Simulation summary

With LAK, we obtain for tetragonal Al3Mo2 (P4/m) a calculated band gap Eg of 0.00 eV. With DFT (r2SCAN), we obtain for triclinic SnGa3MgP5 (P1) a calculated band gap Eg of 1.87 eV.